First-principles data

DFT-PBE run on TiVO₄ (Pmn2₁) finished: unit cell volume = 137.9 Å³, number of atoms in the cell = 12
TM run on LuSi₂NbO₈ (I4̄m2) finished: unit cell volume = 263.2 Å³, number of atoms in the cell = 24, volume per atom = 10.97 Å³
DFT-PBEsol run on Zr₄Ta₂NiGe₂ (Amm2) finished: unit cell volume (18 atoms) = 324.0 Å³, volume per atom = 18.00 Å³
DFT-PBE run on Ni₃Cu (Cmmm) finished: unit cell volume = 89.78 Å³, number of atoms in the cell = 8
MACE-MPA-0 (machine-learned potential) run on ZrTiN2 (P3m1) finished: unit cell volume = 130.9 Å³, number of atoms in the cell = 12, volume per atom = 10.91 Å³
BEEF-vdW run on downeyite (selenium dioxide) finished: unit cell volume (24 atoms) = 407.5 Å³
PET-OMAD-S (machine-learned potential) run on PbSiGe₂ (Cm) finished: unit cell volume (16 atoms) = 413.7 Å³
DFT-PBEsol run on Al3GaP2Sb2 (Pm) finished: unit cell volume = 195.0 Å³, number of formula units Z = 1